{"formula": "KIr2As2", "sg": "I4/mmm", "xc": "r²SCAN", "electric field gradient Vzz at K [×10²¹ V/m²]": -1.22, "quadrupole asymmetry parameter for potassium": 0.00, "modulus of the potassium nuclear quadrupole coupling e²Qq/h [MHz]": 1.77, "maximum potassium nuclear quadrupole resonance (NQR) frequency [MHz]": 0.887, "electric field gradient Vzz at As [×10²¹ V/m²]": -7.03, "quadrupole asymmetry parameter for arsenic": 0.00}
{"formula": "K₃SiH₇", "sg": "C2/m", "xc": "r²SCAN", "electric field gradient Vzz at Si [×10²¹ V/m²]": 1.12, "quadrupole asymmetry parameter for silicon": 0.03}
{"formula": "C21H17ClFN3O2", "sg": "P1", "xc": "r2SCAN+rVV10", "electric field gradient Vzz at Cl [×10²¹ V/m²]": 34.9, "quadrupole asymmetry parameter for chlorine": 0.14, "modulus of the chlorine nuclear quadrupole coupling e²Qq/h [MHz]": 68.9, "maximum chlorine nuclear quadrupole resonance (NQR) frequency [MHz]": 34.6, "electric field gradient Vzz at F [×10²¹ V/m²]": 27.3, "quadrupole asymmetry parameter for fluorine": 0.20}
{"formula": "Rb₂BrF", "sg": "P4/nmm", "xc": "r2SCAN+rVV10", "electric field gradient Vzz at Br [×10²¹ V/m²]": -1.16, "quadrupole asymmetry parameter for bromine": 0.00, "modulus of the bromine nuclear quadrupole coupling e²Qq/h [MHz]": 8.67, "maximum bromine nuclear quadrupole resonance (NQR) frequency [MHz]": 4.33, "electric field gradient Vzz at F [×10²¹ V/m²]": -0.20, "quadrupole asymmetry parameter for fluorine": 0.00}
{"formula": "FeZrF₆", "sg": "P1̄", "xc": "r2SCAN+U", "electric field gradient Vzz at Fe [×10²¹ V/m²]": 19.8, "quadrupole asymmetry parameter for iron": 0.04, "electric field gradient Vzz at Zr [×10²¹ V/m²]": 2.96, "quadrupole asymmetry parameter for zirconium": 0.20, "modulus of the zirconium nuclear quadrupole coupling e²Qq/h [MHz]": 12.6, "maximum zirconium nuclear quadrupole resonance (NQR) frequency [MHz]": 3.75}
{"formula": "LiTl₂ScF₆", "sg": "Fm3̄m", "xc": "r²SCAN", "electric field gradient Vzz at Li [×10²¹ V/m²]": 0.00, "electric field gradient Vzz at Tl [×10²¹ V/m²]": 0.00, "electric field gradient Vzz at Sc [×10²¹ V/m²]": 0.00, "electric field gradient Vzz at F [×10²¹ V/m²]": 2.53, "quadrupole asymmetry parameter for fluorine": 0.00}
{"formula": "Pd₈SbTe₂", "sg": "C2/m", "xc": "r²SCAN", "electric field gradient Vzz at Sb [×10²¹ V/m²]": -5.91, "quadrupole asymmetry parameter for antimony": 0.78, "modulus of the antimony nuclear quadrupole coupling e²Qq/h [MHz]": 77.6, "maximum antimony nuclear quadrupole resonance (NQR) frequency [MHz]": 21.3, "electric field gradient Vzz at Te [×10²¹ V/m²]": -6.43, "quadrupole asymmetry parameter for tellurium": 0.15}
{"formula": "cadmium diarsenide", "sg": "I4₁22", "xc": "r2SCAN+rVV10", "electric field gradient Vzz at Cd [×10²¹ V/m²]": 7.65, "quadrupole asymmetry parameter for cadmium": 0.19, "electric field gradient Vzz at As [×10²¹ V/m²]": -14.5, "quadrupole asymmetry parameter for arsenic": 0.95, "modulus of the arsenic nuclear quadrupole coupling e²Qq/h [MHz]": 109, "maximum arsenic nuclear quadrupole resonance (NQR) frequency [MHz]": 62.3}
{"formula": "C₁₄H₁₀FNO₂", "sg": "P2₁", "xc": "r2SCAN+rVV10", "electric field gradient Vzz at N [×10²¹ V/m²]": -11.1, "quadrupole asymmetry parameter for nitrogen": 0.80, "modulus of the nitrogen nuclear quadrupole coupling e²Qq/h [MHz]": 5.50, "maximum nitrogen nuclear quadrupole resonance (NQR) frequency [MHz]": 5.22, "electric field gradient Vzz at F [×10²¹ V/m²]": 27.2, "quadrupole asymmetry parameter for fluorine": 0.17}
{"formula": "La₃SnN", "sg": "P6₃/mmc", "xc": "r2SCAN+rVV10", "electric field gradient Vzz at N [×10²¹ V/m²]": -0.53, "quadrupole asymmetry parameter for nitrogen": 0.00, "modulus of the nitrogen nuclear quadrupole coupling e²Qq/h [MHz]": 0.263, "maximum nitrogen nuclear quadrupole resonance (NQR) frequency [MHz]": 0.197}
{"formula": "Sr₂Rh₃PdAs₄", "sg": "P4̄m2", "xc": "r²SCAN", "electric field gradient Vzz at Sr [×10²¹ V/m²]": -0.37, "quadrupole asymmetry parameter for strontium": 0.69, "modulus of the strontium nuclear quadrupole coupling e²Qq/h [MHz]": 2.75, "maximum strontium nuclear quadrupole resonance (NQR) frequency [MHz]": 0.439}
{"formula": "MoCr2Rh5", "sg": "I4/mmm", "xc": "r²SCAN", "electric field gradient Vzz at Mo [×10²¹ V/m²]": -0.80, "quadrupole asymmetry parameter for molybdenum": 0.00, "modulus of the molybdenum nuclear quadrupole coupling e²Qq/h [MHz]": 0.425, "maximum molybdenum nuclear quadrupole resonance (NQR) frequency [MHz]": 0.127, "electric field gradient Vzz at Cr [×10²¹ V/m²]": 0.67, "quadrupole asymmetry parameter for chromium": 0.10}
{"formula": "Ba₃In₂Sb₄", "sg": "Pnnm", "xc": "r2SCAN+rVV10", "electric field gradient Vzz at In [×10²¹ V/m²]": -3.83, "quadrupole asymmetry parameter for indium": 0.65, "modulus of the indium nuclear quadrupole coupling e²Qq/h [MHz]": 71.5, "maximum indium nuclear quadrupole resonance (NQR) frequency [MHz]": 11.5}
{"formula": "Zr3CuO", "sg": "Cmcm", "xc": "r²SCAN", "electric field gradient Vzz at Cu [×10²¹ V/m²]": 5.12, "quadrupole asymmetry parameter for copper": 0.83, "modulus of the copper nuclear quadrupole coupling e²Qq/h [MHz]": 27.2, "maximum copper nuclear quadrupole resonance (NQR) frequency [MHz]": 15.1, "electric field gradient Vzz at O [×10²¹ V/m²]": -0.61, "quadrupole asymmetry parameter for oxygen": 0.91}
{"formula": "Y₆Mg₂₃As", "sg": "Fm3̄m", "xc": "r²SCAN", "electric field gradient Vzz at Y [×10²¹ V/m²]": -0.08, "quadrupole asymmetry parameter for yttrium": 0.00, "electric field gradient Vzz at As [×10²¹ V/m²]": 0.00}
{"formula": "Fr₂PCl₇", "sg": "Fm3̄m", "xc": "r2SCAN+rVV10", "electric field gradient Vzz at Fr [×10²¹ V/m²]": 0.00, "electric field gradient Vzz at P [×10²¹ V/m²]": 0.00}
{"formula": "Ca₃Rh₂Sn₇", "sg": "Cmmm", "xc": "r²SCAN", "electric field gradient Vzz at Rh [×10²¹ V/m²]": -2.43, "quadrupole asymmetry parameter for rhodium": 0.44}
{"formula": "Ca₃Cr₂Ti₃O₁₂", "sg": "Ia3̄d", "xc": "r2SCAN+U", "electric field gradient Vzz at O [×10²¹ V/m²]": 2.98, "quadrupole asymmetry parameter for oxygen": 0.39, "modulus of the oxygen nuclear quadrupole coupling e²Qq/h [MHz]": 1.84, "maximum oxygen nuclear quadrupole resonance (NQR) frequency [MHz]": 0.537}
{"formula": "Y₃Mg₂Ir₂PdZn", "sg": "Amm2", "xc": "r²SCAN", "electric field gradient Vzz at Mg [×10²¹ V/m²]": -0.70, "quadrupole asymmetry parameter for magnesium": 0.25, "modulus of the magnesium nuclear quadrupole coupling e²Qq/h [MHz]": 3.35, "maximum magnesium nuclear quadrupole resonance (NQR) frequency [MHz]": 0.994, "electric field gradient Vzz at Pd [×10²¹ V/m²]": -5.31, "quadrupole asymmetry parameter for palladium": 0.74}
{"formula": "NaPbVF₆", "sg": "P3̄1c", "xc": "r2SCAN+U", "electric field gradient Vzz at Na [×10²¹ V/m²]": 0.60, "quadrupole asymmetry parameter for sodium": 0.00, "modulus of the sodium nuclear quadrupole coupling e²Qq/h [MHz]": 1.52, "maximum sodium nuclear quadrupole resonance (NQR) frequency [MHz]": 0.760, "electric field gradient Vzz at Pb [×10²¹ V/m²]": -1.88, "quadrupole asymmetry parameter for lead": 0.00}
{"formula": "TlCaInSe3", "sg": "Cmcm", "xc": "r2SCAN+rVV10", "electric field gradient Vzz at Tl [×10²¹ V/m²]": -3.31, "quadrupole asymmetry parameter for thallium": 0.01, "electric field gradient Vzz at Ca [×10²¹ V/m²]": 1.79, "quadrupole asymmetry parameter for calcium": 0.00, "modulus of the calcium nuclear quadrupole coupling e²Qq/h [MHz]": 1.76, "maximum calcium nuclear quadrupole resonance (NQR) frequency [MHz]": 0.378}
{"formula": "Y₃MgIn₄Te₈", "sg": "R3̄m", "xc": "r2SCAN+rVV10", "electric field gradient Vzz at Y [×10²¹ V/m²]": 1.03, "quadrupole asymmetry parameter for yttrium": 0.05, "electric field gradient Vzz at Mg [×10²¹ V/m²]": -0.15, "quadrupole asymmetry parameter for magnesium": 0.00, "modulus of the magnesium nuclear quadrupole coupling e²Qq/h [MHz]": 0.702, "maximum magnesium nuclear quadrupole resonance (NQR) frequency [MHz]": 0.211}
{"formula": "Na₃BiO₄", "sg": "P2/c", "xc": "r²SCAN", "electric field gradient Vzz at Bi [×10²¹ V/m²]": 19.6, "quadrupole asymmetry parameter for bismuth": 0.51, "modulus of the bismuth nuclear quadrupole coupling e²Qq/h [MHz]": 200, "maximum bismuth nuclear quadrupole resonance (NQR) frequency [MHz]": 32.6}
{"formula": "sodium hexachloroplumbate", "sg": "R3̄", "xc": "r2SCAN+rVV10", "electric field gradient Vzz at Na [×10²¹ V/m²]": 0.24, "quadrupole asymmetry parameter for sodium": 0.00, "modulus of the sodium nuclear quadrupole coupling e²Qq/h [MHz]": 0.603, "maximum sodium nuclear quadrupole resonance (NQR) frequency [MHz]": 0.302, "electric field gradient Vzz at Pb [×10²¹ V/m²]": 2.73, "quadrupole asymmetry parameter for lead": 0.00}
{"formula": "ZrNbB₄", "sg": "Immm", "xc": "r²SCAN", "electric field gradient Vzz at Zr [×10²¹ V/m²]": 4.31, "quadrupole asymmetry parameter for zirconium": 0.15, "modulus of the zirconium nuclear quadrupole coupling e²Qq/h [MHz]": 18.4, "maximum zirconium nuclear quadrupole resonance (NQR) frequency [MHz]": 5.48, "electric field gradient Vzz at Nb [×10²¹ V/m²]": 4.55, "quadrupole asymmetry parameter for niobium": 0.10}
{"formula": "LaZrTaN₃", "sg": "P2₁/m", "xc": "r²SCAN", "electric field gradient Vzz at La [×10²¹ V/m²]": -9.99, "quadrupole asymmetry parameter for lanthanum": 0.29, "modulus of the lanthanum nuclear quadrupole coupling e²Qq/h [MHz]": 49.7, "maximum lanthanum nuclear quadrupole resonance (NQR) frequency [MHz]": 10.6, "electric field gradient Vzz at Zr [×10²¹ V/m²]": -3.93, "quadrupole asymmetry parameter for zirconium": 0.91}
{"formula": "Zr6BP2", "sg": "P-62m", "xc": "r²SCAN", "electric field gradient Vzz at B [×10²¹ V/m²]": -0.84, "quadrupole asymmetry parameter for boron": 0.00, "modulus of the boron nuclear quadrupole coupling e²Qq/h [MHz]": 0.824, "maximum boron nuclear quadrupole resonance (NQR) frequency [MHz]": 0.412, "electric field gradient Vzz at P [×10²¹ V/m²]": -0.04, "quadrupole asymmetry parameter for phosphorus": 0.00}
{"formula": "Ca₇Mg₆Si₁₄", "sg": "P6/mmm", "xc": "r²SCAN", "electric field gradient Vzz at Mg [×10²¹ V/m²]": 0.41, "quadrupole asymmetry parameter for magnesium": 0.05, "modulus of the magnesium nuclear quadrupole coupling e²Qq/h [MHz]": 1.99, "maximum magnesium nuclear quadrupole resonance (NQR) frequency [MHz]": 0.597}
{"formula": "PdAg3", "sg": "Pm-3m", "xc": "r²SCAN", "electric field gradient Vzz at Pd [×10²¹ V/m²]": 0.00, "electric field gradient Vzz at Ag [×10²¹ V/m²]": 3.41, "quadrupole asymmetry parameter for silver": 0.00}
{"formula": "Ra₃Sc₂AmO₉", "sg": "P3̄m1", "xc": "r²SCAN", "electric field gradient Vzz at Sc [×10²¹ V/m²]": 0.85, "quadrupole asymmetry parameter for scandium": 0.32, "modulus of the scandium nuclear quadrupole coupling e²Qq/h [MHz]": 4.54, "maximum scandium nuclear quadrupole resonance (NQR) frequency [MHz]": 0.962}
{"formula": "PuVF6", "sg": "C2/m", "xc": "r2SCAN+U", "electric field gradient Vzz at V [×10²¹ V/m²]": 8.19, "quadrupole asymmetry parameter for vanadium": 0.18, "modulus of the vanadium nuclear quadrupole coupling e²Qq/h [MHz]": 10.3, "maximum vanadium nuclear quadrupole resonance (NQR) frequency [MHz]": 2.20}
{"formula": "BiCdF₆", "sg": "P3̄1c", "xc": "r²SCAN", "electric field gradient Vzz at Bi [×10²¹ V/m²]": -5.66, "quadrupole asymmetry parameter for bismuth": 0.02, "modulus of the bismuth nuclear quadrupole coupling e²Qq/h [MHz]": 57.8, "maximum bismuth nuclear quadrupole resonance (NQR) frequency [MHz]": 9.63, "electric field gradient Vzz at Cd [×10²¹ V/m²]": -3.62, "quadrupole asymmetry parameter for cadmium": 0.03}